First-principles data

Ni3Ti-type Pd3Hf, Ta dopant on a Hf site (site 1 of 2), 25% Ta by LDA => density of states within about 0.4 eV of the Fermi level 0.302 states/eV per atom
orthorhombic tungsten ditelluride (WTe2) (space group Pmn21, #31) by LDA => density of states within about 0.4 eV of the Fermi level 0.279 states/eV per atom
rhombohedral MoNbCN (space group R3m, #160) by PBE => density of states within about 0.4 eV of the Fermi level 0.422 states/eV per atom
cubic In3Te4 (space group Fd-3m, #227), neutral Te antisite on the In site (6-fold site), 28-atom cell by PBEsol => density of states within about 0.4 eV of the Fermi level 0.406 states/eV per atom
orthorhombic Nb5TaN6 (space group Imm2, #44) by r2SCAN => density of states within about 0.4 eV of the Fermi level 0.116 states/eV per atom
orthorhombic Al3CoRu2 (space group Cmmm, #65) by PBE (remark: doubtful) => density of states within about 0.4 eV of the Fermi level 0.649 states/eV per atom
Ti2Te2P, sheet by LDA => density of states within about 0.4 eV of the Fermi level 0.462 states/eV per atom
InHgO (space group Pmmm), at 15 GPa by PW91 => density of states within about 0.4 eV of the Fermi level 0.351 states/eV per atom
trigonal Pb3C2Ge (space group P3m1, #156), B dopant on a C site (site 2 of 2), 25% B by TPSS => density of states within about 0.4 eV of the Fermi level 0.244 states/eV per atom
tetragonal TiZrN2 (space group P4/mmm, #123), 1 + 1 superlattice by PBEsol => density of states within about 0.4 eV of the Fermi level 0.407 states/eV per atom, Drude plasma energy (mean over directions) 7.840 eV, Drude plasma energy (in the basal plane) 7.826 eV, Drude plasma energy (along c) 7.869 eV, resistivity times mean free path, ρλ (mean over directions) 6.375 10⁻¹⁶ Ω m², resistivity times mean free path, ρλ (in the basal plane) 6.441 10⁻¹⁶ Ω m²
Hf4CN3 (space group R-3m), neutral N vacancy (site 2 of 2), 32-atom cell by PBEsol => density of states within about 0.4 eV of the Fermi level 0.269 states/eV per atom
hexagonal Nb2VCN2 (space group P-6m2, #187), Sb dopant on a vanadium site, 1 in 4 by PBEsol => density of states within about 0.4 eV of the Fermi level 0.438 states/eV per atom